Simulation summary

r2SCAN+rVV10 gives BiSr2BaNa3As2 [Amm2, #38] an electric field gradient V_zz at As of 1.73 ×10²¹ V/m², an electric field gradient asymmetry η at the arsenic nucleus of 0.02, an As quadrupolar coupling magnitude of 13.0 MHz and a max. NQR freq. (As) of 6.50 MHz. DFT-r2SCAN gives Ti2MoSn [P4/mmm] an electric field gradient V_zz at Ti of -5.75 ×10²¹ V/m², an electric field gradient asymmetry η at the titanium nucleus of 0.23, a Ti quadrupolar coupling magnitude of 34.3 MHz, a max. NQR freq. (Ti) of 7.32 MHz, an electric field gradient V_zz at Mo of -6.04 ×10²¹ V/m² and an electric field gradient asymmetry η at the molybdenum nucleus of 0.00.